Simulation summary

Task: estimate the DFT-PBE result for In2 Sc3 W15 (P4/mmm).
Answer: crystallographic density Dx 14.78 g/cm3, ΔE vs. competing phases 37 meV per atom, cohesive energy per atom 7.21 eV/atom and DOS at EF 0.50 per eV per atom

Q: What does r2SCAN+rVV10 give for Hg3 Te4 Zn1 (I-42m)?
A: The crystallographic density Dx is 8.38 g/cm3, the ΔE vs. competing phases is 151 meV per atom, the cohesive energy per atom is 1.84 eV/atom and the DOS at EF is 0.13 per eV per atom.

Task: estimate the r2SCAN+rVV10 result for Ba1 Pd2 S4 (P2_1/m).
Answer: crystallographic density Dx 5.17 g/cm3, ΔE vs. competing phases -19 meV per atom and cohesive energy per atom 4.36 eV/atom

Task: estimate the r2SCAN+U result for Bi2FeCrO6 (C2/m).
Answer: crystallographic density Dx 7.48 g/cm3

Task: estimate the DFT-r2SCAN result for O6 Pb3 W1 (P1).
Answer: crystallographic density Dx 9.38 g/cm3 and cohesive energy per atom 5.04 eV/atom

Task: estimate the DFT-r2SCAN result for Mn1 Pt1 Si1 (Pnma) (spin-unpolarized).
Answer: crystallographic density Dx 12.24 g/cm3, cohesive energy per atom 4.74 eV/atom and DOS at EF 0.81 per eV per atom

Q: What does DFT-r2SCAN give for Li2 Pb1 Pd1 (F-43m)?
A: The crystallographic density Dx is 8.02 g/cm3, the cohesive energy per atom is 2.98 eV/atom and the DOS at EF is 0.33 per eV per atom.

Q: What does DFT-r2SCAN give for Mg1 Rh2 Tl1 (Fm-3m)?
A: The crystallographic density Dx is 11.18 g/cm3, the cohesive energy per atom is 3.96 eV/atom and the DOS at EF is 0.36 per eV per atom.